Calculated properties

compound  space group  functional  result
Cd₂OS  No. 156  MACE-MPA-0 (machine-learned potential)  unit cell volume (4 atoms) 85.17 Å³
CdZnSeTe  P3m1  LDA  unit cell volume 107.2 Å³; number of formula units Z 1
HfTiO4  P21/m  PBE  unit cell volume 142.6 Å³; number of atoms in the cell 12
Ta₄RhAu₃  No. 139  PET-OMat-S (machine-learned potential)  unit cell volume 273.4 Å³; number of atoms in the cell 16
Ta₅W₄  No. 164  r²SCAN  unit cell volume (Z = 1) 152.4 Å³
Ga2SiN3  I-4m2  r²SCAN  unit cell volume (12 atoms) 130.4 Å³; volume per atom 10.87 Å³
Ti₂Nb₃CrN₆  No. 156  PBEsol  unit cell volume 117.1 Å³; number of formula units Z 1
YFe₂Co  No. 166  PBE  unit cell volume (hexagonal axes, Z = 9) 547.9 Å³
HfCdGa2  C2/m  PBEsol  unit cell volume 140.6 Å³; number of formula units Z 2
Cu₄AlGa₃O₈  No. 164  PBEsol  unit cell volume (16 atoms) 171.0 Å³
SiO2  Fd-3m  rigid-ion Morse (force field)  unit cell volume (24 atoms) 408.3 Å³; volume per atom 17.01 Å³
Ba2MgCu3P4  P-4m2  r²SCAN  unit cell volume (Z = 1) 192.5 Å³; volume per atom 19.25 Å³
In₄AlN₅  No. 8  GFN1-xTB (tight binding)  unit cell volume 324.9 Å³; number of formula units Z 2
Cs2S  Pnma  PBEsol  unit cell volume (12 atoms) 462.3 Å³
PbZn₄S₅  No. 119  PET-OMat-S (machine-learned potential)  unit cell volume 455.1 Å³; number of atoms in the cell 20
AlB2-type MgB₂  -  WC  unit cell volume (Z = 1) 29.06 Å³
SnPbS₂  No. 164  HSE06  unit cell volume 104.0 Å³; number of atoms in the cell 4
Ta₂Ge  No. 140  r²SCAN  unit cell volume (12 atoms) 200.8 Å³; volume per atom 16.73 Å³
V₃Fe  No. 223  r²SCAN  unit cell volume 99.84 Å³; number of atoms in the cell 8
Pt3Hg2  P-3m1  HSE06  unit cell volume 85.51 Å³; number of formula units Z 1; volume per atom 17.10 Å³
Ga2NP  P3m1  PBE  unit cell volume (Z = 1) 64.58 Å³
VSn₂S₂Se₄  No. 12  PBE+D3(BJ)  unit cell volume 404.4 Å³; number of atoms in the cell 18
V2Ta3Nb2C7  R3m  SevenNet-l3i5 (machine-learned potential)  unit cell volume (hexagonal axes, Z = 3) 450.1 Å³; volume per atom 10.72 Å³
KCuMgTe2  P3m1  r²SCAN  unit cell volume (5 atoms) 150.3 Å³
Sr₂TaSnO₆  No. 123  PBE  unit cell volume 142.9 Å³; number of atoms in the cell 10
NbMo2Pt  P4/mmm  LAK  unit cell volume 66.58 Å³; number of formula units Z 1
3C-AlN  -  PBE+D3  unit cell volume (8 atoms) 84.58 Å³
NiAlS2  I212121  r²SCAN  unit cell volume 284.2 Å³; number of atoms in the cell 16
Au4Ag2Sn3  C2/m  r²SCAN  unit cell volume 367.9 Å³; number of atoms in the cell 18; volume per atom 20.44 Å³
K2TlAsBr6  R3  LDA  unit cell volume (hexagonal axes) 993.6 Å³; number of formula units Z 3; volume per atom 33.12 Å³
Ti₅Al₂C₃  No. 166  r²SCAN  unit cell volume (hexagonal axes, 30 atoms) 394.5 Å³; volume per atom 13.15 Å³
Ag₃Br  No. 139  rev-vdW-DF2  unit cell volume (Z = 4) 348.0 Å³; volume per atom 21.75 Å³